Within r2SCAN meta-GGA, Ni$_{6}$InBi (P4/mmm) is found to have a spectral extent of optical hyperbolicity of 0.00 eV and an interband ε$_{2}$ averaged over 800–2500 nm of 67. Y$_{6}$Mg$_{5}$Zn (Cmmm) was studied in r2SCAN meta-GGA, where its spectral extent of optical hyperbolicity equals 0.00 eV and its interband ε$_{2}$ averaged over 800–2500 nm equals 20. Pd$_{2}$PtAgAu$_{4}$ (P4/mmm) was studied in r2SCAN meta-GGA, where its spectral extent of optical hyperbolicity equals 0.00 eV and its interband ε$_{2}$ averaged over 800–2500 nm equals 24. La$_{2}$Cu$_{4}$Zn$_{3}$Al (P$\bar{4}$m2) was studied in r2SCAN meta-GGA, where its spectral extent of optical hyperbolicity equals 0.00 eV and its interband ε$_{2}$ averaged over 800–2500 nm equals 51. Y$_{4}$NiPt$_{3}$ (Pm) was studied in r2SCAN meta-GGA, where its spectral extent of optical hyperbolicity equals 0.00 eV and its interband ε$_{2}$ averaged over 800–2500 nm equals 33. Mg3In4Bi (C2/m) was studied in r2SCAN meta-GGA, where its spectral extent of optical hyperbolicity equals 0.00 eV and its interband ε$_{2}$ averaged over 800–2500 nm equals 69. Within r2SCAN meta-GGA, BaMg$_{2}$Ag (Cmcm) is found to have a spectral extent of optical hyperbolicity of 0.00 eV and an interband ε$_{2}$ averaged over 800–2500 nm of 32. Within r2SCAN meta-GGA, Ba$_{2}$Ni$_{5}$Zn$_{12}$ (R$\bar{3}$m) is found to have a spectral extent of optical hyperbolicity of 0.00 eV and an interband ε$_{2}$ averaged over 800–2500 nm of 41. Within r2SCAN meta-GGA, YNi2Tl (Pmma) is found to have a spectral extent of optical hyperbolicity of 0.00 eV and an interband ε$_{2}$ averaged over 800–2500 nm of 42. Within r2SCAN meta-GGA, ScTa$_{2}$B$_{6}$ (P6/mmm) is found to have a spectral extent of optical hyperbolicity of 0.00 eV and an interband ε$_{2}$ averaged over 800–2500 nm of 26. LaMgPdGe2 (I-4m2) was studied in r2SCAN meta-GGA, where its spectral extent of optical hyperbolicity equals 0.00 eV and its interband ε$_{2}$ averaged over 800–2500 nm equals 23. Within r2SCAN meta-GGA, C14 TiZn2 (P63/mmc) is found to have a spectral extent of optical hyperbolicity of 0.00 eV and an interband ε$_{2}$ averaged over 800–2500 nm of 37. Cu$_{8}$Zn$_{2}$Al (C2/m) was studied in r2SCAN meta-GGA, where its spectral extent of optical hyperbolicity equals 0.00 eV and its interband ε$_{2}$ averaged over 800–2500 nm equals 21. Within r2SCAN meta-GGA, SrMg$_{2}$Au$_{2}$Zn$_{2}$ (R$\bar{3}$m) is found to have a spectral extent of optical hyperbolicity of 0.00 eV and an interband ε$_{2}$ averaged over 800–2500 nm of 27. Within r2SCAN meta-GGA, Sr2Au4Ga3Sn (P-4m2) is found to have a spectral extent of optical hyperbolicity of 0.00 eV and an interband ε$_{2}$ averaged over 800–2500 nm of 37. Within r2SCAN meta-GGA, ErAuIn (P$\bar{6}$2m) is found to have a spectral extent of optical hyperbolicity of 0.31 eV and an interband ε$_{2}$ averaged over 800–2500 nm of 26. Within r2SCAN meta-GGA, Pt$_{5}$Cu$_{2}$Au (Pbam) is found to have a spectral extent of optical hyperbolicity of 0.00 eV and an interband ε$_{2}$ averaged over 800–2500 nm of 65. Zr$_{4}$PN$_{3}$ (P6$_{3}$/mmc) was studied in r2SCAN meta-GGA, where its spectral extent of optical hyperbolicity equals 0.00 eV and its interband ε$_{2}$ averaged over 800–2500 nm equals 59. BaMg$_{2}$In$_{4}$Ga (R$\bar{3}$m) was studied in r2SCAN meta-GGA, where its spectral extent of optical hyperbolicity equals 0.00 eV and its interband ε$_{2}$ averaged over 800–2500 nm equals 56. Within r2SCAN meta-GGA, Ba$_{2}$IrGa$_{6}$ (P$\bar{3}$m1) is found to have a spectral extent of optical hyperbolicity of 0.00 eV and an interband ε$_{2}$ averaged over 800–2500 nm of 41. Within r2SCAN meta-GGA, LaPdPtGa$_{2}$ (P4/nmm) is found to have a spectral extent of optical hyperbolicity of 0.00 eV and an interband ε$_{2}$ averaged over 800–2500 nm of 42. BaZnIn$_{3}$ (I4mm) was studied in r2SCAN meta-GGA, where its spectral extent of optical hyperbolicity equals 0.00 eV and its interband ε$_{2}$ averaged over 800–2500 nm equals 22. Mg$_{6}$Ag$_{5}$Au (Cmmm) was studied in r2SCAN meta-GGA, where its spectral extent of optical hyperbolicity equals 0.00 eV and its interband ε$_{2}$ averaged over 800–2500 nm equals 17. Within r2SCAN meta-GGA, BaMgGa$_{4}$ (P6/mmm) is found to have a spectral extent of optical hyperbolicity of 0.00 eV and an interband ε$_{2}$ averaged over 800–2500 nm of 28.